{"formula": "Mg2FeO2(BO3)", "sg": "Pbam", "xc": "DFT-HSE06", "formation enthalpy [eV/atom]": -2.49}
{"formula": "CsK2CdCl5 (cesium potassium cadmium chloride)", "sg": "Immm", "xc": "r²SCAN+rVV10", "formation enthalpy [eV/atom]": -2.04}
{"formula": "K6AlO3 (potassium aluminum oxide)", "sg": "P-1", "xc": "DFT-r2SCAN", "formation enthalpy [eV/atom]": -1.48}
{"formula": "CdHg3SSe2Te", "sg": "Cm", "xc": "DFT-PBEsol", "formation enthalpy [eV/atom]": -0.27}
{"formula": "Fe4CoIrSi2 (iron cobalt iridium silicide)", "sg": "P-4m2", "xc": "DFT-r2SCAN", "formation enthalpy [eV/atom]": -0.34}
{"formula": "stannite Cu2ZnSiTe4", "sg": "I-42m", "xc": "DFT-r2SCAN", "formation enthalpy [eV/atom]": -0.23}
{"formula": "intermetallic NiAuSn4", "sg": "P4/mmm", "xc": "DFT-r2SCAN", "formation enthalpy [eV/atom]": -0.06}
{"formula": "CdAt2", "sg": "P-3m1", "case": "2D slab, 1-layer-thick film", "xc": "DFT-PBEsol", "remark": "doubtful: it includes the strain energy of another functional's geometry", "formation enthalpy [eV/atom]": -0.57}